{"compound": "TiScLa₂O₆", "space_group": "P2₁/c", "method": "r2SCAN+U", "avg. Bader charge (La) [e]": 2.12, "avg. Bader charge (Sc) [e]": 2.06, "avg. Bader charge (Ti) [e]": 2.06, "avg. Bader charge (O) [e]": -1.39}